[r2SCAN] Sr3Cu4Zn2 (C2/m): enthalpy of formation = -0.12 eV/atom
[r2SCAN+U] RbFeSiO4 (Pna21): enthalpy of formation = -2.44 eV/atom
[r2SCAN] Cs4Au2Te (I-42d): enthalpy of formation = -0.71 eV/atom
[r2SCAN+U] O6PuU2 (#71): enthalpy of formation = -3.69 eV/atom